Computed values

When Mn<sub>3</sub>(PO<sub>4</sub>)<sub>2</sub> (P2<sub>1</sub>/c) is calculated with r2SCAN+U, the electron mass (along b) is 0.53 m_e, the electron mass (at 9° from c) is 0.54 m_e and the electron mass (at 9° from the normal to the bc plane) is 0.55 m_e.

We ran r2SCAN on ZrVAs (P2<sub>1</sub>/m) and found that its mean Bader charge (Zr) is 1.29 e, its mean Bader charge (V) is 0.50 e and its mean Bader charge (As) is -1.79 e.